Calculated properties

Crystal	Symmetry	Functional	Result
K4NpS8Y3	R-3m, No. 166	r²SCAN+rVV10	electron effective mass in the ab plane 0.49 mₑ; effective mass of electrons along the crystallographic c axis 0.77 mₑ
Ba2EuO8V2	R-3m, No. 166	DFT (r2SCAN)	electron effective mass in the ab plane 2.1 mₑ; effective mass of electrons along the crystallographic c axis 2.1 mₑ
AsBr2Li5S4	Amm2, No. 38	DFT (r2SCAN)	b-axis electron effective mass 0.79 mₑ; conduction-band effective mass along a 1.6 mₑ; effective mass of electrons along the crystallographic c axis 4.0 mₑ
O10P2PuRa2	C2/m, No. 12	DFT (r2SCAN)	b-axis electron effective mass 2.6 mₑ
N8O6P6Pb3	P-3, No. 147	DFT (r2SCAN)	electron effective mass in the ab plane 0.78 mₑ; effective mass of electrons along the crystallographic c axis 0.60 mₑ
YFeO3 (yttrium orthoferrite)	R-3c, No. 167	r²SCAN+U	electron effective mass in the ab plane 22 mₑ; effective mass of electrons along the crystallographic c axis 21 mₑ
Br3RbSr	R-3, No. 148	r²SCAN+rVV10	electron effective mass in the ab plane 0.40 mₑ; effective mass of electrons along the crystallographic c axis 0.41 mₑ
Ag3SbSe4	Pmn21, No. 31	r²SCAN+rVV10	conduction-band effective mass along a 0.13 mₑ; effective mass of electrons along the crystallographic c axis 0.15 mₑ; b-axis electron effective mass 0.17 mₑ
BaSrF4	R-3m	DFT (r2SCAN)	electron effective mass in the ab plane 0.52 mₑ; effective mass of electrons along the crystallographic c axis 0.53 mₑ
F7NbPb	P21/m, No. 11	DFT (r2SCAN)	me* along [10−1] 3.1 mₑ; b-axis electron effective mass 18 mₑ; me* at 19° from [101] 20 mₑ
Br6HfMn	P-31c, No. 163	r²SCAN+U+rVV10	electron effective mass in the ab plane 2.6 mₑ; effective mass of electrons along the crystallographic c axis 22 mₑ
BiCl8CsZn2	R-3, No. 148	r²SCAN+rVV10	electron effective mass in the ab plane 0.69 mₑ; effective mass of electrons along the crystallographic c axis 3.0 mₑ
As2CaCd2	P-3m1, No. 164	DFT (r2SCAN)	electron effective mass in the ab plane 0.079 mₑ; effective mass of electrons along the crystallographic c axis 0.20 mₑ
BiK2Rb	P-6m2, No. 187	r²SCAN+rVV10	electron effective mass in the ab plane 0.14 mₑ; effective mass of electrons along the crystallographic c axis 0.10 mₑ
AgGe2Na5S7	C2/c, No. 15	DFT (r2SCAN)	b-axis electron effective mass 0.37 mₑ; me* at 18° from [10−1] 0.39 mₑ; me* at 9° from [101] 0.47 mₑ
CoHO5P	P-1, No. 2	r²SCAN+U	me* at 25° from [110] 4.8 mₑ; me* at 12° from [1−11] 12 mₑ; me* at 11° from [1−1−1] 18 mₑ